{"formula": "WMnAl2", "sg": "P4mm", "xc": "r²SCAN", "interband imaginary permittivity ε″ at 3 eV": 29, "interband imaginary permittivity ε″ at 5 eV": 13}